LDA gives InGa2AlAs4 [Amm2] a calculated band gap of 0.16 eV.
r²SCAN predicts that Zr₂CP [P6₃/mmc] has a wavelength (dip in reflectance) of 560 nm and a reflectance (dip in reflectance) of 40 %.
vdW-DF-cx predicts that K₃Ta₂AsSe₁₁ [Cc] has an energy of formation of -0.72 eV per atom.
r²SCAN+SOC gives La₂₁Mn₈Si₇C₁₂ [Fm3̄m] a spin magnetisation of 0.13 T.
r²SCAN with HSE06 band edges predicts that N replacing O in samarium(III) iodate [P2₁/c] (site 4e at 0.36 0.66 0.05, in equilibrium with the phases into which the crystal would decompose) has a formation energy with Fermi level at valence band top (charge +3) of 1.10 eV, a formation energy with Fermi level at valence band top (charge +2) of 1.40 eV, a formation energy with Fermi level at valence band top (charge 0) of 4.86 eV and a formation energy with Fermi level at valence band top (charge -1) of 7.62 eV.
PBEsol+DMFT gives Mn₃Fe₃PtCo [P4mm] a calculated band gap of 0.00 eV.
PET-OMat-S (machine-learned potential) predicts that S replacing B in Nb₃B₂ [P4/mbm] (1 in 12) has a substitution energy of 0.58 eV.
r²SCAN gives BiSnO₂F [P2₁/m] a hole mass (at 2° from a) of 0.79 m_e, a hole mass (at 2° from the normal to the ab plane) of 1.6 m_e and a hole mass (along b) of 3.5 m_e.
HSE06 gives the (010) Ag₃Cd₂BiO₆ surface [C2/m] (10.1 Å film) a calculated smallest direct gap of 1.026 eV.
r²SCAN+rVV10 with HSE06 band edges gives a rhombohedral RbNdO₂(0001)/chalcopyrite CuAlTe₂(103) junction, lattice match 3 (remark: 4f levels left out) a valence offset (film less substrate) of 0.332 eV and a conduction offset (film less substrate) of 3.01 eV.
r²SCAN+rVV10 gives R-3m LiPb(10-11) on Fm-3m TaN(100) a work of separation of 1.12 J/m², a shortest distance across of 2.00 Å and a contact potential of -0.403 eV.
MS-B86bl gives MgMnRh2 [R-3m] a density of states within about 0.4 eV of the Fermi level of 0.574 states/eV per atom and a largest spin moment on one atom of 3.676 μB.
r²SCAN gives PtAlNbO₆ [P2₁] an energy of formation of -2.23 eV per atom.
r²SCAN+SOC predicts that monoclinic sodium metathioantimonite [C2/c] has a undoped conductivity over relaxation time (best conducting, 600 K) of 0.00013 ×10¹⁸ per Ω m s, a undoped conductivity over relaxation time (best conducting, 900 K) of 0.011 ×10¹⁸ per Ω m s, a undoped conductivity over relaxation time (second, 600 K) of 0.00011 ×10¹⁸ per Ω m s, a undoped conductivity over relaxation time (second, 900 K) of 0.0087 ×10¹⁸ per Ω m s, a undoped conductivity over relaxation time (third, 600 K) of 2.4e-05 ×10¹⁸ per Ω m s and a undoped conductivity over relaxation time (third, 900 K) of 0.0019 ×10¹⁸ per Ω m s.
r²SCAN predicts that Sc2RhSi3 [P63/mmc] has a mean Bader charge (Sc) of 1.61 e, a mean Bader charge (Rh) of -1.63 e and a mean Bader charge (Si) of -0.53 e.
LDA gives KFePb₂O₆ [R3] (remark: not the ground state; doubtful: it relaxed to a cell whose proportions differ from the given one's by over 8%) a net moment of 0.16 μB per atom.
r²SCAN+U predicts that Ni₂O(SO₄) [C2/m] has a net moment of 0.00 μB per atom.
r²SCAN predicts that AgAu₆ [R3̄] has a volume of 17.6 Å³ per atom.
r²SCAN+rVV10 gives SrBi2S4 [Cmcm] a bulk modulus of 63 GPa.
vdW-DF-cx predicts that W3Mo4 [I4/mmm] (remark: doubtful) has a density of states within about 0.2 eV of the Fermi level of 0.520 states/eV per atom.
r²SCAN+U predicts that the (010) wolframite-type manganese(II) molybdate surface (terminated by 2 O, with Mn beneath, from the bulk band edges) has a surface ionization energy of 5.96 eV.
r²SCAN gives Y₆PdSe₅ [C2/m] an elastic constant (C11) of 127 GPa, an elastic constant (C12) of 37.0 GPa, an elastic constant (C13) of 51.8 GPa, an elastic constant (C22) of 129 GPa, an elastic constant (C23) of 52.2 GPa and an elastic constant (C33) of 113 GPa.
PBEsol predicts that Au replacing Ge in Fe₁₃Ge₃ [Pm3̄m] (1 in 6) has a substitution energy of 1.72 eV.
PBEsol gives Nb2W2VC5 [P3m1] a lowest optical phonon at the zone centre (negative if imaginary) of 76.17 cm⁻¹, a resistivity from phonons at 300 K (in the basal plane) of 40.05 μΩ cm, a resistivity from phonons at 300 K (along c) of 156.4 μΩ cm, an electron-phonon coupling constant λ of 0.939 and an electrons' mean free path at 300 K of 2.490 nm.